Calculated properties

* Au<sub>2</sub>MgSiSe<sub>4</sub> (space group I-42m): r²SCAN unit cell volume 395.6 Å³, number of formula units Z 2, volume per atom 24.73 Å³
* Sn<sub>2</sub>Si<sub>3</sub> (space group Imma): PBEsol unit cell volume 505.7 Å³, number of formula units Z 4
* Ba2NF (space group R-3m): PBEsol unit cell volume (hexagonal axes) 270.1 Å³, number of atoms in the cell 12
* GaBeAsTe (space group Pmm2): r2SCAN+rVV10 unit cell volume (Z = 1) 89.96 Å³
* MgNi8 (space group I4/mmm): PBEsol unit cell volume 196.3 Å³, number of formula units Z 2
* ordered Sn<sub>0.5</sub>Ge<sub>1.5</sub>Pb (space group I-4m2): PET-OMat-S (machine-learned potential) unit cell volume (12 atoms) 387.5 Å³
* Ag<sub>2</sub>MgTeSe<sub>4</sub> (space group Imma): PET-OMat-S (machine-learned potential) unit cell volume 730.5 Å³, number of formula units Z 4
* GeSi3O8 (space group C2): rigid-ion Morse (force field) unit cell volume (24 atoms) 347.7 Å³
* ZnSn<sub>2</sub>MgTe<sub>4</sub> (space group P2/m): PBEsol unit cell volume 221.0 Å³, number of formula units Z 1
* Pb<sub>2</sub>SiC (space group R3m): PBEsol unit cell volume (hexagonal axes) 508.1 Å³, number of formula units Z 6
* CdSSe<sub>2</sub> (space group C2/m): PBEsol unit cell volume 178.9 Å³, number of atoms in the cell 8
* hexagonal Laves phase WBe<sub>2</sub>: r2SCAN+D3(BJ)-ATM unit cell volume 123.6 Å³, number of atoms in the cell 12
* GaAl (space group Cmmm): optB86b-vdW unit cell volume 70.47 Å³, number of formula units Z 2
* Tl<sub>2</sub>Te (thallium(I) telluride) (space group P-3m1): PBEsol unit cell volume (3 atoms) 101.0 Å³
* YInO<sub>3</sub> (yttrium indium oxide) (space group P6<sub>3</sub>/mmc): PBE unit cell volume 145.0 Å³, number of atoms in the cell 10
* HgCd<sub>3</sub>Se<sub>4</sub> (space group R3m): LDA unit cell volume (hexagonal axes) 664.5 Å³, number of formula units Z 3
* PdPtSi (space group F-43m): PBEsol unit cell volume 181.7 Å³, number of formula units Z 4
* MgCO<sub>3</sub> (magnesium carbonate) (space group P321): MS0 unit cell volume 141.3 Å³, number of formula units Z 3
* PbCd2S3 (space group Imm2): r²SCAN unit cell volume (12 atoms) 340.8 Å³
* Ni3Zn (space group Pm-3m): r²SCAN unit cell volume 44.08 Å³, number of formula units Z 1
* Cu<sub>2</sub>Sc<sub>3</sub> (space group P4/mmm): r²SCAN unit cell volume (Z = 2) 186.3 Å³
* Sn<sub>2</sub>FeSrGe (space group I4mm): PET-OMat-S (machine-learned potential) unit cell volume (10 atoms) 236.0 Å³
* Zn<sub>3</sub>Y (space group Pnma): r2SCAN+rVV10 unit cell volume (16 atoms) 284.5 Å³, volume per atom 17.78 Å³
* Nb3CrAl2B2 (space group P3m1): MS-B86bl unit cell volume 114.7 Å³, number of formula units Z 1